Calculations on Co2RhGa3 [P4/mmm] with r2SCAN (remark: metallic, and in good metals electrons carry most of the heat) yield a B/G of 2.12, a P-wave velocity VP of 5.72 km s⁻¹, a vt of 3.08 km s⁻¹, a vm of 3.44 km s⁻¹, a θ_Debye of 444 K and a glass limit of κ_lat of 1.2 W/m-K.

With r2SCAN, we obtain for monoclinic La7IrPt4 [Cm] a G of 16.2 GPa, an elastic modulus (E) of 44.4 GPa, a Poisson's ratio of 0.37, a crystallographic density Dx of 9.13 g cm⁻³, a bulk modulus of 57.0 GPa and a universal anisotropy index A^U of 1.8.

With r2SCAN, we obtain for trigonal SrMgCu2Si2 [P-3m1] a ΔEf of -0.31 eV/atom.

Calculations on holes in SrSn(PO4)2 [C2/c] with HSE06 + SOC yield a S (900 K, doping 1e+18 cm⁻³) of 773 μV/K, a S (900 K, doping 1e+19 cm⁻³) of 574 μV/K, a S (900 K, doping 1e+20 cm⁻³) of 377 μV/K and a S (900 K, doping 1e+21 cm⁻³) of 188 μV/K.

With r2SCAN, we obtain for a cubic UB12(100) slab [Fm-3m] (top layer UB4, then 4 B and, on the other side, top layer 4 B, then 4 B) an average surface energy of 3.06 J/m² and an average of the principal surface stresses (mean of both faces, tension positive) of 1.7 N/m.

Calculations on trigonal V2Mn4Al3 [P-3m1] with r2SCAN yield a ΔEf of -0.34 eV/atom.

With a dielectric-dependent hybrid + SOC, we obtain for KTa0.75Sb0.25O3/KNbO3 on CaZrO3(001) (remark: this method failed a lab check: barrier for electrons) a conduction band offset ΔEc (positive if lower in KTa0.75Sb0.25O3) of -0.855 eV.

With r2SCAN, we obtain for La2PdZn3 [Fmmm] a N(EF) of 0.80 per eV per atom.